First-principles data

| compound | symmetry | theory | mean distance from Pt to its 12 nearest neighbours [Å] | mean distance from Ir to its 12 nearest neighbours [Å] |
|---|---|---|---|---|
| Rh4IrPtCu6 | Cm, monoclinic | r²SCAN | 2.656 | 2.644 |